CsSbH₂Cl₈ in P-1, no. 2, Mo_Sb center
functional: r2SCAN+rVV10 with HSE06 band edges
zero phonon line (electron capture at charge +1): 2.11 eV
relaxation energy (electron capture at charge +1): 0.43 eV
mean phonon energy (electron capture at charge +1): 57 meV
lower bound on the Huang Rhys factor (electron capture at charge +1): 7.5
classical barrier to nonradiative capture (electron capture at charge +1): 1.64 eV
emission peak if radiative (electron capture at charge +1): 1.68 eV

PuCs₂Cl₆ in Fm-3m, no. 225
functional: r2SCAN+U
sizes of spin moments (with spin-orbit coupling, Pu): 3.67 μB
net spin moment (with spin-orbit coupling): 3.85 μB per formula unit

GaRh₃La₂Si₄ in P-4m2, no. 115
functional: r2SCAN
resistivity times mean free path along worst axis: 32.0 ×10⁻¹⁶ Ω m²

Sr₄SiGeO₈ in Cmmm, no. 65
functional: MS0
remark: doubtful: it includes the strain energy of another functional's geometry
formation energy: -2.79 eV per atom